Task: estimate the GW (G₀W₀@r2SCAN) result for LaScAl2O6 (P-3m1) (+1.5% uniaxial strain along [11-20]).
Answer: theoretical minimum direct energy gap 5.646 eV and median energy of optical excitations 11.30 eV

Task: estimate the LDA result for BaZrAsPO8 (#8).
Answer: theoretical minimum direct energy gap 4.111 eV